Computed values

PBE+D3(BJ) run on Sn₂NBr (space group Pmn2₁) finished: volume of the unit cell (8 atoms) = 183.6 Å³